Computed values

Ga3AlO6 (P-1) (temperature: 300, grain: 3) was studied in r2SCAN meta-GGA, where its lattice thermal conductivity along the c axis at 300 K (BTE, r2SCAN) equals 16.82 W/(m·K). Within DFT (PBEsol), TlBiSTe (R3m) is found to have a lowest zone-centre optic mode frequency (negative when imaginary) of 45.27 cm-1. Within HSE06 with spin–orbit coupling, holes in Zn5SeS4 (I-4m2) is found to have a peak relaxation-time-normalized power factor at 300 K with S at least 100 μV K⁻¹ in absolute value of 9.1 ×10¹⁰ W/(m K² s). Within r2SCAN meta-GGA, SrLa2ZrO6 (R3) is found to have a directionally averaged hole effective mass (harmonic mean) of 2.120 m_0, a Voigt–Reuss–Hill shear modulus of 48.44 GPa, a polycrystalline Young's modulus (Hill) of 126.9 GPa, a single-crystal elastic constant C11 of 224.4 GPa, a single-crystal elastic constant C12 of 120.5 GPa and a single-crystal elastic constant C13 of 67.68 GPa.